First-principles data

## Pd6MnTa (P4/mmm), at a pressure of 10 GPa
PBEsol results
ΔV/V: -4.287 %

## chalcopyrite copper gallium diselenide (I-42d), at a pressure of 1 GPa
r²SCAN results
ΔV/V: -1.360 %

## Mo5TiGe2 (P-4m2), at a pressure of 4 GPa
r²SCAN results
ΔV/V: -1.637 %

## ordered Cd0.5Zn0.5S (P-4m2), at a pressure of 1.5 GPa
r²SCAN results
ΔV/V: -2.086 %

## Ga4NP3 (P3m1), at a pressure of 12 GPa
r²SCAN results
ΔV/V: -9.421 %

## TaCo2Al5 (I4/mmm), at 1.5 GPa
r²SCAN results
ΔV/V: -0.907 %